First-principles data

ScZr2Ir (Immm) by r2SCAN (remark: metallic, and in good metals electrons carry most of the heat) => Pugh's ratio B/G 1.83, longitudinal wave speed cL 4.60 km s⁻¹, transverse speed of sound 2.59 km s⁻¹, average elastic wave velocity vm 2.88 km s⁻¹, θD 314 K, κL,min 0.73 W/m-K
tetragonal cobalt mercury selenocyanate (I-4) by r2SCAN shifted to the HSE06 gap => long-wavelength refractive index 2.03, high-frequency relative permittivity 4.12, n(589 nm) 2.13, birefringence Δn at long wavelengths 0.129, birefringence at 589 nm 0.168, Abbe number 12
triclinic ZnAl2TeSe3 (P1) by r2SCAN+rVV10 => NN Al–Se separation 2.40 Å, NN Zn–Se separation 2.47 Å, NN Al–Te separation 2.60 Å
triclinic Mg3Ga4O9 (P-1) by HSE06 => atomic volume 12 Å³/atom